Calculated properties

Compound  Symmetry  System  Method  Remark  Magnetic moment [Bohr magnetons per atom]
rhombohedral Ti8MnB18  R-3m  -  r²SCAN  -  0.12
trigonal Ge6As2P6Se3  P31m  -  r²SCAN+D4  -  0.00
orthorhombic AgTa2O6  Pbcn  -  r²SCAN  -  0.00
monoclinic Sc8Ni2Zn  C2/m  -  r²SCAN  -  0.00
tetragonal Tm3Ru2  I4/mmm  -  r²SCAN  4f moments left out  0.00
tetragonal Y5Rh2Bi  I4/mcm  -  r²SCAN  -  0.05
orthorhombic NaCuF3  Pnma  (001) slab, thickness t = 5.4 Å  GGA-PBEsol  doubtful: two programs disagree under PBEsol  0.16
Mg2GaSbN4  Pmn21  -  r²SCAN  -  0.00
orthorhombic Pa2CrSi2  Pbam  -  r²SCAN  -  0.00
LaAuSb2  P4/nmm  -  rev-vdW-DF2  -  0.00
orthorhombic V4SiTe4  Pbam  -  r²SCAN+rVV10  -  0.00
monoclinic La2CoGe  P2_1/m  -  r²SCAN  -  0.00